Simulation summary

Cu3Sb (Sb → Al substitution at 3 of 6 Sb sites) by DFT (r2SCAN) -> volume change relative to the constituent elements -8.90 %, formation energy relative to the pure elements -0.0436 eV/atom, formation energy relative to competing phases 0.0573 eV/atom
NiPdCuAl in I-4m2 by DFT (r2SCAN) -> energy above the convex hull 40 meV per atom, crystal binding energy relative to isolated atoms 4.53 eV/atom, electronic DOS g(E_F) 0.26 per eV per atom, bare Sommerfeld coefficient 2.48 mJ/(mol K²), ρ 8.50 g/cm3
TiGaSi in Cmcm by PBEsol+DMFT -> electronic specific heat coefficient 4.209 mJ/(mol K²)
MgIn2Ga6 in P6/mmm by DFT (r2SCAN) -> energy above the convex hull 107 meV per atom, crystal binding energy relative to isolated atoms 2.56 eV/atom, electronic DOS g(E_F) 0.33 per eV per atom, bare Sommerfeld coefficient 7.02 mJ/(mol K²), ρ 5.79 g/cm3
BaTiN2 in P4/nmm by a learned potential, harmonic, at constant volume, without any electrons' part, on a structure that the potential relaxed and DFT didn't -> lattice specific heat C_v at 298 K (harmonic phonons, ML potential) 78.4 J/(mol K)
RuAu3Zn6 in P21/m by DFT (r2SCAN) -> energy above the convex hull 37 meV per atom, crystal binding energy relative to isolated atoms 2.71 eV/atom, electronic DOS g(E_F) 0.31 per eV per atom, bare Sommerfeld coefficient 7.2 mJ/(mol K²), ρ 12.11 g/cm3, formation energy E_f calculated with spin–orbit coupling (SOC) -0.180 eV/atom
AgV6O15 in P-1 by r2SCAN+U -> energy above the convex hull 4 meV per atom, electronic DOS g(E_F) 0.09 per eV per atom, bare Sommerfeld coefficient 4.6 mJ/(mol K²), ρ 4.16 g/cm3
MgSnN2 in P3m1 by DFT (r2SCAN) -> min. optical phonon freq. at Γ (imag. as negative) 134.2 cm-1, average linear CTE at 300 K 4.494 ppm/K, CTE perpendicular to c at 300 K 4.388 ppm/K, c-axis coefficient of thermal expansion (CTE) at 300 K 4.707 ppm/K, Gruneisen gamma at 300 K 0.794, C_p(300 K) 73.72 J/(mol K)
ordered Ta0.25Nb0.75As in C2 by DFT (PBEsol) -> average linear CTE at 300 K 6.054 ppm/K, Gruneisen gamma at 300 K 1.472, C_p(300 K) 46.14 J/(mol K), entropy at 298.15 K 55.70 J/(mol K)
La2Ni2Zn in Immm by PBEsol+DMFT -> electronic specific heat coefficient 9.290 mJ/(mol K²)
YRu4B4 in I41/acd by DFT (r2SCAN) -> energy above the convex hull 0.0 meV per atom, crystal binding energy relative to isolated atoms 6.54 eV/atom, electronic DOS g(E_F) 0.77 per eV per atom, bare Sommerfeld coefficient 16.29 mJ/(mol K²), ρ 8.57 g/cm3
W2Cr in Cmcm by DFT (r2SCAN) -> energy above the convex hull 144 meV per atom, crystal binding energy relative to isolated atoms 6.33 eV/atom, electronic DOS g(E_F) 0.44 per eV per atom, bare Sommerfeld coefficient 3.12 mJ/(mol K²), ρ 16.04 g/cm3, formation energy E_f calculated with spin–orbit coupling (SOC) 0.151 eV/atom
HfNb2Ga2 in P4/mbm by DFT (r2SCAN) -> energy above the convex hull 21 meV per atom, crystal binding energy relative to isolated atoms 5.46 eV/atom, electronic DOS g(E_F) 0.61 per eV per atom, bare Sommerfeld coefficient 7.15 mJ/(mol K²), ρ 9.61 g/cm3, formation energy E_f calculated with spin–orbit coupling (SOC) -0.481 eV/atom
FrZnAmSe3 in Cmcm by r2SCAN+rVV10 -> energy above the convex hull 0.0 meV per atom, electronic DOS g(E_F) 0.38 per eV per atom, bare Sommerfeld coefficient 5.46 mJ/(mol K²), ρ 6.77 g/cm3, formation energy E_f calculated with spin–orbit coupling (SOC) -1.470 eV/atom
Cr3CoIr4 in I4/mmm by DFT (r2SCAN) -> energy above the convex hull 16 meV per atom, crystal binding energy relative to isolated atoms 5.66 eV/atom, electronic DOS g(E_F) 0.72 per eV per atom, bare Sommerfeld coefficient 13.60 mJ/(mol K²), ρ 15.37 g/cm3, formation energy E_f calculated with spin–orbit coupling (SOC) -0.205 eV/atom
FeNi4Pd in C2/m by DFT (r2SCAN) -> energy above the convex hull 51 meV per atom, crystal binding energy relative to isolated atoms 4.61 eV/atom, electronic DOS g(E_F) 0.69 per eV per atom, bare Sommerfeld coefficient 9.72 mJ/(mol K²), ρ 9.52 g/cm3